- UO2Cl2 in C2/m: r²SCAN+U unit cell volume 1422 Å³, number of atoms in the cell 40
- CdClF in Pmn21: r2SCAN unit cell volume (6 atoms) 111.7 Å³, volume per atom 18.62 Å³